First-principles data

compound & symmetry & theory & crystallographic density D$_{x}$ [g/cm3] & total density of states (TDOS) at E$_{F}$ [per eV per atom] \\
\hline
NiCuZn & Imm2 & DFT (PBEsol) & 9.05 & 0.40 \\